First-principles data

With PBEsol+DMFT, we obtain for Nb$_2$V$_3$Al (space group R$\bar{3}$m) an electronic heat capacity coefficient γ of 17.742 mJ/(mol K²). Calculations on Sc$_2$SbAs (space group P6$_3$/mmc) with DFT-r2SCAN yield an energy above hull of 9 meV/atom, a cohesive energy of 4.72 eV/atom, a states at Fermi level of 0.18 per eV per atom, an unenhanced Sommerfeld coefficient of 1.68 mJ/(mol K²), a density of 5.17 g/cm³ and a formation energy with spin-orbit coupling of -1.349 eV/atom. Calculations on face-centered cubic rhodium metal (Rh) with DFT-PBEsol yield a mean linear thermal expansion coefficient at 300 K of 7.665 10⁻⁶/K, a mean Grüneisen parameter at 300 K of 2.285, a heat capacity at constant pressure at 300 K of 24.69 J/(mol K) and an entropy at 298.15 K of 30.84 J/(mol K). Experiment gives it a linear thermal expansion coefficient of 8.3 10⁻⁶/K (fcc, 293 to 373 K), a Grüneisen parameter of 2.2 (from cV/beta extrapolated to 0 K), a heat capacity of 25.5 J/(mol K) (293 K, labelled c_v in source) and a standard entropy of 31.8 J/(mol K) (fcc, 298 K). Calculations on EuNiGe2 (space group Cmcm) with DFT-r2SCAN yield an energy above hull of 0.0 meV/atom, a cohesive energy of 4.31 eV/atom, a states at Fermi level of 0.63 per eV per atom, an unenhanced Sommerfeld coefficient of 5.96 mJ/(mol K²) and a density of 7.89 g/cm³. With PBEsol+DMFT, we obtain for Ir$_3$NiSi$_2$ (space group P$\bar{4}$m2) an electronic heat capacity coefficient γ of 8.442 mJ/(mol K²). Calculations on Li4UO5 (space group I4/m) with DFT-r2SCAN yield a vibrational entropy (50 K) of 9 J/(mol K), a vibrational entropy (100 K) of 40 J/(mol K), a vibrational entropy (200 K) of 121 J/(mol K), a vibrational entropy (298 K) of 192 J/(mol K), a vibrational entropy (600 K) of 345 J/(mol K) and a vibrational entropy (1000 K) of 467 J/(mol K). Calculations on Mg$_2$Ag$_5$Al (space group Pbam) with DFT-r2SCAN yield an energy above hull of 10 meV/atom, a cohesive energy of 2.81 eV/atom, a states at Fermi level of 0.25 per eV per atom, an unenhanced Sommerfeld coefficient of 4.72 mJ/(mol K²) and a density of 7.43 g/cm³. With DFT-r2SCAN, we obtain for Fe$_2$Rh$_5$Ir$_2$ (space group P$\bar{1}$) an energy above hull of 65 meV/atom, a cohesive energy of 5.70 eV/atom, a states at Fermi level of 1.05 per eV per atom, an unenhanced Sommerfeld coefficient of 22.32 mJ/(mol K²), a density of 13.73 g/cm³ and a formation energy with spin-orbit coupling of -0.062 eV/atom.